Compound, Symmetry, Method, Result
Pd₂RuCoLa₈, P2/m, DFT-r2SCAN, conventional cell volume 392.5 Å³; number of atoms in the cell 12
Rb2TeBr3Cl3, Fmm2, MACE-MPA-0 (machine-learned potential), conventional cell volume (36 atoms) 1295 Å³
Co3RuAl4, Im-3m, DFT-r2SCAN, conventional cell volume 189.1 Å³; number of formula units Z 2
ReNiAsO₇, P3̄, r2SCAN+U+rVV10, conventional cell volume (Z = 2) 238.8 Å³
skutterudite Co₄NaSb₁₂, -, DFT-r2SCAN, conventional cell volume (Z = 2) 757.4 Å³; volume per atom 22.28 Å³
AgInSSe, Cc, DFT (LDA), conventional cell volume 401.1 Å³; number of formula units Z 4
Sn₃ZnO₇, Cc, DFT-r2SCAN, conventional cell volume (44 atoms) 514.8 Å³; volume per atom 11.70 Å³
PbCdS₂, P4/mmm, PBEsol+D3(BJ), conventional cell volume (4 atoms) 87.32 Å³
GaAlP2, P21/m, DFT-r2SCAN, conventional cell volume 165.3 Å³; number of atoms in the cell 8; volume per atom 20.66 Å³
Rh6CuNiAl4, I4/mmm, MACE-MPA-0 (machine-learned potential), conventional cell volume (24 atoms) 320.0 Å³
Ga₃PAsSb, Imm2, PET-OMAD-S (machine-learned potential), conventional cell volume (Z = 2) 282.8 Å³
C₉H₉N₅O₃, Cc, r2SCAN+rVV10, conventional cell volume (104 atoms) 1006 Å³
V₂O, P3̄m1, DFT (LDA), conventional cell volume (3 atoms) 30.02 Å³
NaK₃Te₂O₆, P3̄, MS2, conventional cell volume 221.7 Å³; number of atoms in the cell 12
Bi₃EuO₄Cl₄, Pmm2, r2SCAN+rVV10, conventional cell volume (12 atoms) 220.2 Å³
Al₂AgBa, R3̄m, DFT-r2SCAN, "conventional cell volume (hexagonal axes, Z = 3) 324.8 Å³"
NiAs-type titanium monotelluride, -, DFT (LDA), conventional cell volume 80.92 Å³; number of formula units Z 2
In₂Sc₂YN₅, C2/m, DFT-PBEsol, conventional cell volume 246.9 Å³; number of atoms in the cell 20; volume per atom 12.34 Å³
ZrIn3, Fmmm, DFT-PBEsol, conventional cell volume 348.5 Å³; number of formula units Z 4; volume per atom 21.78 Å³
InCuNi₂, P4/mmm, MACE-MPA-0 (machine-learned potential), conventional cell volume (Z = 1) 53.65 Å³
K₂ZnGeH₂S₄, P1̄, DFT-r2SCAN, conventional cell volume 445.8 Å³; number of formula units Z 2
TiFeAgS₄, Imma, DFT-r2SCAN, conventional cell volume 544.3 Å³; number of formula units Z 4
GeZnSnO4, Imma, SevenNet-0 (machine-learned potential), conventional cell volume (Z = 4) 374.8 Å³
tetragonal magnesium fluoride, -, LAK, conventional cell volume 64.50 Å³; number of formula units Z 2
Zn₂SeTe, I4̄2d, r2SCAN+rVV10, conventional cell volume 402.3 Å³; number of formula units Z 4
IrPS, P2₁3, r2SCAN+D3(BJ), conventional cell volume (12 atoms) 179.8 Å³
TiSnO₄, I4₁/amd, PET-MAD-S 1.6 (machine-learned potential), conventional cell volume (24 atoms) 289.5 Å³
Mg₄₈Si₃₄O₁₄₇H₆₂, Pm, DFT (LDA), conventional cell volume 2776 Å³; number of atoms in the cell 291; volume per atom 9.540 Å³
InRb₅Br₆, C2/m, r2SCAN+rVV10, conventional cell volume (Z = 2) 942.7 Å³
Hf₂PbCaO₆, P4/mmm, DFT-PBEsol, conventional cell volume (10 atoms) 138.1 Å³; volume per atom 13.81 Å³
TaGaBaO₅, C2/c, DFT-PBEsol, conventional cell volume (Z = 4) 459.2 Å³; volume per atom 14.35 Å³
Cu₈Li, C2/m, PET-MAD-S 1.6 (machine-learned potential), conventional cell volume (18 atoms) 206.8 Å³